{"formula": "InGaAl4As6", "sg": "C222", "xc": "rev-vdW-DF2", "unit cell volume (24 atoms) [Å³]": 587.9}
{"formula": "Cs2TlVSe4", "sg": "I-42m", "xc": "DFT-HSE06", "unit cell volume [Å³]": 587.6, "number of formula units Z": 2}
{"formula": "MgGa2SnN4", "sg": "I-42m", "xc": "DFT-r2SCAN", "unit cell volume [Å³]": 201.4, "number of atoms in the cell": 16, "volume per atom [Å³]": 12.59}
{"formula": "TlEuI3", "sg": "Cmcm", "xc": "DFT-PBE", "unit cell volume (Z = 4) [Å³]": 881.2}
{"formula": "μ-phase Ta7Ni6", "xc": "DFT-r2SCAN", "unit cell volume (hexagonal axes, 39 atoms) [Å³]": 555.8, "volume per atom [Å³]": 14.25}
{"formula": "RuPdO4", "sg": "Cmmm", "xc": "r²SCAN+rVV10", "unit cell volume [Å³]": 126.3, "number of formula units Z": 2}
{"formula": "LaYSi2", "sg": "Amm2", "xc": "rMS-RPBEl", "unit cell volume (16 atoms) [Å³]": 382.3, "volume per atom [Å³]": 23.90}
{"formula": "MoAu", "sg": "Pm-3m", "xc": "SevenNet-l3i5 (machine-learned potential)", "unit cell volume [Å³]": 34.48, "number of atoms in the cell": 2}
{"formula": "La3LuLi4O4", "sg": "I4mm", "xc": "r²SCAN+D3(BJ)", "unit cell volume (24 atoms) [Å³]": 559.3}
{"formula": "BaRu2B2", "sg": "I4/mmm", "xc": "DFT-r2SCAN", "unit cell volume [Å³]": 180.8, "number of atoms in the cell": 10}
{"formula": "UHf3N4", "sg": "R-3m", "xc": "DFT-r2SCAN", "unit cell volume (hexagonal axes, 24 atoms) [Å³]": 295.7, "volume per atom [Å³]": 12.32}
{"formula": "Mg4GaAl", "sg": "Amm2", "xc": "DFT-r2SCAN", "unit cell volume [Å³]": 238.4, "number of formula units Z": 2}
{"formula": "NH4NiBr3", "sg": "I4/mcm", "xc": "DFT-r2SCAN", "unit cell volume [Å³]": 538.6, "number of atoms in the cell": 36}
{"formula": "fcc palladium", "xc": "rVV10", "unit cell volume (4 atoms) [Å³]": 63.12}
{"formula": "SnSSe", "sg": "P2_1/m", "xc": "PBE+D3(BJ)", "unit cell volume (Z = 4) [Å³]": 289.0}
{"formula": "YScCu", "sg": "Pnma", "xc": "DFT-r2SCAN", "unit cell volume [Å³]": 267.2, "number of formula units Z": 4}
{"formula": "gallium antimonide-I", "xc": "r²SCAN+rVV10", "unit cell volume [Å³]": 227.8, "number of atoms in the cell": 8}
{"formula": "ErNi3Si2", "sg": "P6/mmm", "xc": "DFT-HSE06", "remark": "doubtful: the cells may be in different spin or electronic states, so their differences needn't come from the stated change", "unit cell volume [Å³]": 82.97, "number of formula units Z": 1}
{"formula": "Sr2In6Si", "sg": "P-3m1", "xc": "r²SCAN+SOC", "unit cell volume [Å³]": 243.9, "number of atoms in the cell": 9}
{"formula": "Co2Cr3FeO8", "sg": "R-3m", "xc": "DFT-PBE", "remark": "not the ground state", "unit cell volume (hexagonal axes) [Å³]": 433.7, "number of atoms in the cell": 42}
{"formula": "K2LiOCl", "sg": "P4/mmm", "xc": "PET-MAD-S 1.6 (machine-learned potential)", "unit cell volume [Å³]": 105.6, "number of formula units Z": 1}
{"formula": "ScInO3", "sg": "R32", "xc": "DFT-PBEsol", "unit cell volume (hexagonal axes) [Å³]": 366.3, "number of formula units Z": 6}
{"formula": "OsO2Br2", "sg": "I4/mmm", "xc": "r²SCAN+rVV10", "unit cell volume (10 atoms) [Å³]": 205.6}
{"formula": "BaZnGe", "sg": "P6_3/mmc", "xc": "DFT-HSE06", "unit cell volume [Å³]": 167.8, "number of atoms in the cell": 6}